DFT results

PBEsol predicts that La3In2Si (space group P-3m1) has a lowest zone-centre optic mode frequency (negative when imaginary) of 54.95 cm⁻¹.